With r²SCAN+rVV10, we obtain for CsRb3MgCr3Cl12 [R-3] a net magnetic moment of 12.0 μB per formula unit. Calculations on wakefieldite (yttrium orthovanadate) with r²SCAN+rVV10 yield a net magnetic moment of 0.00 μB per formula unit. Calculations on Ni₅Mn₂Sb [I4/mmm, tetragonal] with r²SCAN+rVV10 yield a net magnetic moment of 0.00 μB per formula unit. With PBEsol, we obtain for Cu₂MnGeS₂Te₂ [Fmm2, orthorhombic] (remark: other calculations of this phase find no net moment) a net magnetic moment of 4.56 μB per formula unit. With r2SCAN, we obtain for Zr₂TiIn₂ [C2/m, monoclinic] a net magnetic moment of 0.00 μB per formula unit. With r2SCAN, we obtain for HfTiVMoO₈ [P2, monoclinic] (remark: another spin order may be lower) a net magnetic moment of 3.00 μB per formula unit. With HSE06, we obtain for GeSi₇ [Pmn2₁, orthorhombic] a net magnetic moment of 0.00 μB per formula unit. With r2SCAN, we obtain for kumtyubeite (Ca₅Si₂O₈F₂) a net magnetic moment of 0.00 μB per formula unit. Calculations on La₃Hf₂N₅ [I4/mmm, tetragonal] with r2SCAN yield a net magnetic moment of 0.00 μB per formula unit. With r²SCAN+U, we obtain for MoSiP₃O₁₁ [R3̄c, rhombohedral] a net magnetic moment of 0.00 μB per formula unit. Calculations on Cd₃Sn [R3̄m, rhombohedral] with r2SCAN yield a net magnetic moment of 0.00 μB per formula unit. Calculations on CaFe8As24 [Pm-3] with r2SCAN (remark: the magnetic order is undecided) yield a net magnetic moment of 0.00 μB per formula unit.